DFT results

Task: estimate the the study of a defect (r²SCAN+rVV10, along one configuration coordinate) result for magnesium-site thallium (Tl(Mg)) in ordered Mg0.25Cd0.75S (#215).
Answer: full width at half height of the defect luminescence band at 300 K 0.44 eV and defect Huang-Rhys factor S 22.1

Task: estimate the the study of a defect (r²SCAN+rVV10, along one configuration coordinate) result for phosphorus-site iridium (Ir(P)) in AgP15 (#2).
Answer: full width at half height of the defect luminescence band at 300 K 0.18 eV and defect Huang-Rhys factor S 3.8

Q: What does the study of a defect (r²SCAN+rVV10, along one configuration coordinate) give for selenium-site silicon (Si(Se)) in ordered W0.75Mo0.25Se2 (#187)?
A: The full width at half height of the defect luminescence band at 300 K is 0.27 eV and the defect Huang-Rhys factor S is 7.6.

Task: estimate the the study of a defect (r²SCAN, along one configuration coordinate) result for phosphorus-site vanadium in MgP2 (#33).
Answer: full width at half height of the defect luminescence band at 300 K 0.32 eV and defect Huang-Rhys factor S 17.6